Computed values

## HgGa2S2 (R-3m), (0001) surface
HSE06, as a correction to r²SCAN+rVV10 results
surface IP_HSE06: 5.50 eV
electron affinity χ of the lowest-energy surface calculated with HSE06: 3.94 eV

## (010) monazite-type LaAsO4 surface (P21/c, monoclinic)
HSE06, as a correction to r²SCAN results
surface IP_HSE06: 8.39 eV
surface EA (HSE06): 2.04 eV

## bismuth chromium oxide Bi2Cr4O15 (C2, monoclinic), (001) surface
HSE06, as a correction to r²SCAN+rVV10 results
surface IP_HSE06: 9.54 eV
electron affinity χ of the lowest-energy surface calculated with HSE06: 6.58 eV